[r2SCAN] tetragonal Pd5CuZn4 [#123]: E above hull = 12 meV atom⁻¹, atomization energy per atom = 3.54 eV/atom, N(EF) = 0.27 per eV per atom, bare Sommerfeld coefficient = 6.4 mJ/(mol K²), density = 10.35 g/cm³
[r2SCAN] C1b MnAuSb: E above hull = 115 meV atom⁻¹, atomization energy per atom = 3.18 eV/atom, N(EF) = 0.33 per eV per atom, bare Sommerfeld coefficient = 2.37 mJ/(mol K²), density = 9.76 g/cm³, SOC-corrected formation energy = -0.111 eV/atom
[r2SCAN] hexagonal Y3CuAl3Ge2 [#189]: E above hull = 0.0 meV atom⁻¹, atomization energy per atom = 4.60 eV/atom, N(EF) = 0.37 per eV per atom, bare Sommerfeld coefficient = 7.92 mJ/(mol K²), density = 5.23 g/cm³
[r²SCAN+rVV10] orthorhombic SnGe3Te4 [#47]: E above hull = 53 meV atom⁻¹, atomization energy per atom = 3.28 eV/atom, N(EF) = 0.012 per eV per atom, bare Sommerfeld coefficient = 0.24 mJ/(mol K²), density = 6.37 g/cm³, SOC-corrected formation energy = -0.061 eV/atom
[a learned potential, harmonic, on a structure that the potential relaxed and DFT didn't] rhombohedral Nb2O3F3 [#166]: MLIP ratio of the top to the bottom of the first phonon gap (1 if gapless) = 1, vibrational zero-point energy calculated with a machine learning force field = 59.7 meV atom⁻¹, S_vib (298 K, MLIP) = 168.0 J/(mol K)
[r2SCAN] rhombohedral NbAl3 (niobium trialuminide) [#166]: average linear thermal expansion coefficient at room temperature = 10.80 10⁻⁶/K, Grüneisen coefficient at a temperature of 300 K = 1.832, isobaric heat capacity at room temperature = 91.20 J/(mol K), entropy at 298.15 K = 97.84 J/(mol K)
[r2SCAN] cubic CaSi2 (calcium disilicide) [#212]: lowest zone-centre optic mode frequency (negative when imaginary) = 74.18 cm-1, average linear thermal expansion coefficient at room temperature = 11.24 10⁻⁶/K, Grüneisen coefficient at a temperature of 300 K = 1.349, isobaric heat capacity at room temperature = 67.32 J/(mol K), entropy at 298.15 K = 83.64 J/(mol K)
[r²SCAN+rVV10] rhombohedral Pu2Br4Cl [#166]: E above hull = 67 meV atom⁻¹, atomization energy per atom = 4.07 eV/atom, N(EF) = 1.23 per eV per atom, bare Sommerfeld coefficient = 20.37 mJ/(mol K²), density = 6.34 g/cm³, SOC-corrected formation energy = -1.910 eV/atom
[r2SCAN] cubic BaBiF7 [#205]: phonon entropy at 50 K = 29.7 J/(mol K), phonon entropy at 100 K = 81.9 J/(mol K), phonon entropy at 200 K = 175.5 J/(mol K), phonon entropy at 298 K = 247.5 J/(mol K), phonon entropy at 600 K = 391.5 J/(mol K), phonon entropy at 1000 K = 503.1 J/(mol K)
[PBEsol+DMFT] tetragonal GeMo2C2Sn [#119]: coefficient of the T-linear term in the electronic heat capacity = 11.142 mJ/(mol K²)
[r2SCAN] monoclinic LaRhAu [#14]: E above hull = 63 meV atom⁻¹, atomization energy per atom = 5.01 eV/atom, N(EF) = 0.40 per eV per atom, bare Sommerfeld coefficient = 2.82 mJ/(mol K²), density = 11.06 g/cm³, SOC-corrected formation energy = -0.747 eV/atom
[r²SCAN+rVV10, harmonic, at constant volume] monoclinic Hg2ZnSe3 [#9]: molar heat capacity at constant volume at 298 K (harmonic, r²SCAN) = 144.6 J/(mol K)